Compound & Symmetry & Case & Method & Remark & Formation energy [eV per atom] \\
\hline
BC$_{2}$Sc$_{2}$ & #139 & - & PBEsol & - & -0.62 \\
SrHfBiSb5 & P4/mmm & - & PBEsol & - & -0.23 \\
Ba$_{2}$CaLaSb$_{3}$ & #158 & - & r²SCAN+rVV10 & - & -1.34 \\
Mo2FeB & Cmcm & - & r²SCAN & - & -0.04 \\
MnTe$_{2}$V & #166 & - & r²SCAN+rVV10 & - & -0.52 \\
NaRh$_{2}$Si$_{2}$ & #139 & - & r²SCAN & - & -0.72 \\
RuOCl2F & Immm & - & r²SCAN+rVV10 & - & -1.10 \\
Cu$_{4}$InZr & #216 & - & r²SCAN & - & -0.16 \\
FeGaLa$_{2}$O$_{6}$ & #148 & - & r²SCAN & - & -2.86 \\
AgCuSn$_{3}$ & #156 & - & SevenNet-l3i5 (machine-learned potential) & - & 0.08 \\
Ba$_{3}$Fe$_{3}$La$_{2}$O$_{12}$ & #1 & - & r²SCAN+U & - & -2.54 \\
BeO$_{6}$Si$_{2}$Zn & #148 & - & r²SCAN+rVV10 & - & -2.71 \\
F$_{6}$LiV & #148 & - & r²SCAN+rVV10 & - & -3.07 \\
Ge$_{2}$NiRu & #123 & - & LDA & doubtful: it includes the strain energy of another functional's geometry & -0.17 \\
ZrMoGe & P-62m & - & r²SCAN & - & -0.55 \\
GaN$_{2}$Y & #156 & - & rSCAN & doubtful: it includes the strain energy of another functional's geometry & -0.99 \\
H$_{9}$K$_{2}$Re & #189 & - & r²SCAN & - & -0.33 \\
CsF3 & R-3m & - & r²SCAN+rVV10 & - & -1.64 \\
spinel CdSc$_{2}$Se$_{4}$ & - & - & HSE06+D3 & - & -1.62 \\
O$_{10}$P$_{2}$PbV$_{2}$ & #14 & - & r²SCAN+U & - & -2.41 \\
CN$_{2}$Ta$_{2}$Ti & #187 & - & PBEsol & - & -1.07 \\
Si$_{2}$Ta$_{3}$ & #127 & no spin & PBE & - & -0.56 \\
CoHfSn & #189 & - & r²SCAN & - & -0.38 \\
CaZnPF & R-3m & - & r²SCAN & - & -2.09 \\